- PtSc<sub>6</sub>Se<sub>5</sub> in C2/m: r²SCAN unit cell volume (24 atoms) 499.4 Å³
- ordered Mg<sub>0.5</sub>Zn<sub>0.5</sub>Zr in P4mm: r²SCAN cell volume V (4 atoms) 81.92 Å³
- Sn3Ge2S10 in P-3m1: rVV10 conventional cell volume 334.3 Å³, number of atoms in the cell 15
- Be<sub>3</sub>S<sub>2</sub>Te<sub>2</sub>Zn in R3m: PBEsol+D3(BJ) cell volume (hexagonal axes) 449.9 Å³, number of formula units Z 3
- cubic columbium carbide: PBE conventional cell volume (8 atoms) 89.69 Å³, volume per atom 11.21 Å³
- V2Os3 in I4/mmm: PET-OMat-S (machine-learned potential) unit cell volume 141.1 Å³, number of atoms in the cell 10
- α-sodium cobalt oxide: revPBE unit cell volume (hexagonal axes, 12 atoms) 119.4 Å³
- H<sub>2</sub>SeTeY<sub>2</sub> in P-6m2: PET-OMat-S (machine-learned potential) conventional cell volume 108.6 Å³, number of atoms in the cell 6, volume per atom 18.10 Å³
- D03 AlCu<sub>3</sub>: r²SCAN unit cell volume 192.6 Å³, number of atoms in the cell 16
- Bi<sub>3</sub>SbSc<sub>6</sub>Te<sub>2</sub> in C2: PET-OMat-S (machine-learned potential) volume of the conventional unit cell 637.3 Å³, number of atoms in the cell 24, volume per atom 26.55 Å³
- GeMg<sub>2</sub>Te<sub>4</sub> in I-42m: rVV10 unit-cell volume (14 atoms) 495.9 Å³
- C<sub>3</sub>SiTiV in P3m1: LDA unit cell volume (Z = 1) 67.49 Å³, volume per atom 11.25 Å³
- Ga<sub>2</sub>RuZr<sub>6</sub> in P-62m: HSE06 unit cell volume (9 atoms) 182.0 Å³
- AgScSe<sub>2</sub> in P-42<sub>1</sub>m: SevenNet-0 (machine-learned potential) unit cell volume 179.1 Å³, number of atoms in the cell 8
- GeInZn<sub>5</sub> in P4/mmm: PBEsol unit cell volume 120.9 Å³, number of formula units Z 1
- CdZn3O4 in Amm2: PBEsol unit-cell volume 215.3 Å³, number of atoms in the cell 16